Crystal; Symmetry; Functional; Remark; Enthalpy of mixing ΔH_mix from the Pm-3m end members LaAlO3 and ScAlO3 [meV per atom]
cubic LaSc3Al4O12; Im-3m; r²SCAN; doubtful: the cell and its end members may not have kept one structure; 11.98